{"compound": "RbLiPbCl6", "space_group": "P312", "method": "r2SCAN+rVV10", "volume of the unit cell (9 atoms) [Å³]": 269.8, "volume per atom [Å³]": 29.98}
{"compound": "Mg4Mo2O9", "space_group": "P-3c1", "method": "DFT-HSE06", "volume of the unit cell [Å³]": 312.0, "number of formula units Z": 2}
{"compound": "NaTe₃", "space_group": "C2/m", "method": "DFT-PBEsol", "volume of the unit cell (16 atoms) [Å³]": 570.3, "volume per atom [Å³]": 35.64}
{"compound": "Al₃BP₃Sb", "space_group": "Amm2", "method": "DFT-HSE06", "volume of the unit cell [Å³]": 319.5, "number of formula units Z": 2, "volume per atom [Å³]": 19.97}
{"compound": "TaCo2Cu", "space_group": "Fm-3m", "method": "DFT-HSE06", "volume of the unit cell [Å³]": 193.7, "number of atoms in the cell": 16}
{"compound": "Li₄Si", "space_group": "I4/mmm", "method": "DFT-PBE", "volume of the unit cell [Å³]": 151.2, "number of formula units Z": 2, "volume per atom [Å³]": 15.12}
{"compound": "Ba3TcO6", "space_group": "C2/m", "method": "DFT-r2SCAN", "volume of the unit cell [Å³]": 333.2, "number of formula units Z": 2, "volume per atom [Å³]": 16.66}
{"compound": "Cd₂SbI", "space_group": "Pna2₁", "method": "r2SCAN+rVV10", "volume of the unit cell [Å³]": 593.0, "number of formula units Z": 4}